DFT results

HSE06+D3 gives NH4BiI4 (C2) a volume of the unit cell of 487.6 Å³, a number of atoms in the cell of 20 and a volume per atom of 24.38 Å³.

AM05 predicts that AgZnSbO4 (I-4) has a volume of the unit cell of 231.5 Å³, a number of atoms in the cell of 14 and a volume per atom of 16.53 Å³.

r2SCAN+rVV10 predicts that C8H10N4NiO6 (P2_1/c) has a volume of the unit cell (Z = 2) of 541.1 Å³ and a volume per atom of 9.330 Å³.

MACE-MPA-0 (machine-learned potential) predicts that La2ZnHfO6 (Fm-3m) has a volume of the unit cell (Z = 4) of 533.8 Å³ and a volume per atom of 13.35 Å³.

PET-OMat-S (machine-learned potential) predicts that Ni6AlTe2 (I4mm) has a volume of the unit cell of 262.4 Å³, a number of atoms in the cell of 18 and a volume per atom of 14.58 Å³.

r2SCAN predicts that Co2Ni (Immm) has a volume of the unit cell of 63.84 Å³ and a number of atoms in the cell of 6.

PBEsol gives Ca2Pd3In (R-3m) a volume of the unit cell (hexagonal axes, Z = 3) of 355.3 Å³.

r2SCAN+rVV10 gives SnC2N2O2 (P-1) a volume of the unit cell of 210.7 Å³ and a number of atoms in the cell of 14.

PBEsol predicts that Ba3Ag2Sn2 (C2/m) has a volume of the unit cell (Z = 2) of 474.8 Å³.

r2SCAN predicts that cubic double perovskite Ba2ScTaO6 has a volume of the unit cell (40 atoms) of 558.8 Å³.

PBEsol gives ordered Cd0.2Hg0.8S (R3m) a volume of the unit cell (hexagonal axes, 30 atoms) of 761.4 Å³ and a volume per atom of 25.38 Å³.

r2SCAN predicts that ordered ZnSe0.6Te0.4 (Imm2) has a volume of the unit cell of 499.4 Å³, a number of atoms in the cell of 20 and a volume per atom of 24.97 Å³.

HSE06 gives PbAg2SiS3Se (P1) a volume of the unit cell of 189.8 Å³, a number of atoms in the cell of 8 and a volume per atom of 23.72 Å³.

N12 predicts that Y2Pt3Zn (R-3m) has a volume of the unit cell (hexagonal axes) of 326.2 Å³ and a number of atoms in the cell of 18.

PBEsol gives Hf3Fe4In (C2/m) a volume of the unit cell (16 atoms) of 235.0 Å³.

PET-OMat-S (machine-learned potential) gives ordered Sn1.5Si0.5Pb (Cm) a volume of the unit cell of 427.5 Å³, a number of atoms in the cell of 12 and a volume per atom of 35.62 Å³.

PET-OMAD-S (machine-learned potential) predicts that Sc4SSe5 (C2/m) has a volume of the unit cell of 453.3 Å³ and a number of formula units Z of 2.

PET-OMat-S (machine-learned potential) gives Li2HgCl3I (P1) a volume of the unit cell of 205.2 Å³, a number of atoms in the cell of 7 and a volume per atom of 29.31 Å³.

HISS+SOC predicts that VAgZn2 (P4/mmm) has a volume of the unit cell (4 atoms) of 59.01 Å³.

HSE06 predicts that AlI3 (P2_1/c) has a volume of the unit cell (Z = 4) of 836.2 Å³ and a volume per atom of 52.26 Å³.

BEEF-vdW gives Cd2NiC10N4O8H14Cl4 (P-1) a volume of the unit cell of 560.3 Å³ and a number of formula units Z of 1.

HSE06 gives Pd4Ag3Sn2 (C2/m) a volume of the unit cell of 304.2 Å³ and a number of formula units Z of 2.

r2SCAN predicts that RbBaZn2F8 (I-4) has a volume of the unit cell (24 atoms) of 415.0 Å³ and a volume per atom of 17.29 Å³.

r2SCAN predicts that KLaTeO5 (Pnma) has a volume of the unit cell (32 atoms) of 445.1 Å³.